First-principles data

formula; space group; system; theory; result
Nb₆GaAl; #200; -; r²SCAN; "unscreened Drude plasma energy 4.31 eV; energy of the lowest-lying plasmon 19.32 eV; plasmonic figure of merit −ε′/ε″ at 633 nm 0.04; solar absorptivity of the opaque material 36 %; daylight transmittance of a 10 nm film 18 %; average interband ε₂ between 800 and 2500 nm 45"
Mn₄B₆O₁₃; #217; (100) facet; r2SCAN+U; surface formation energy 1.71 J/m²
CsC8; P6/mmm; -; r²SCAN; "relative increase in electrical resistivity with temperature at 300 K 0.52 % per K; specific electrical resistance at 77 K 2.0 uOhm cm; 8 nm wire resistivity at 300 K along the best of three axes 16 uOhm cm; current-weighted carrier mean free path ℓ (300 K) 19 nm; Drude lifetime τD at T = 300 K 26 fs; κel at 300 K from the Wiedemann–Franz relation 58 W/m·K"
CrB-type SrSi; #63; -; r²SCAN; "single-crystal elastic constant C11 90.8 GPa; single-crystal elastic constant C12 29.0 GPa; single-crystal elastic constant C13 27.0 GPa; single-crystal elastic constant C22 77.8 GPa; single-crystal elastic constant C23 21.7 GPa; single-crystal elastic constant C33 100 GPa"